Ta3VO10 (space group Amm2, No. 38) by PBEsol -> cell volume V 456.1 Å³, number of formula units Z 2, volume per atom 16.29 Å³
Ge2STe (space group P4/mmm, No. 123) by PBE -> volume of the unit cell 95.83 Å³, number of formula units Z 1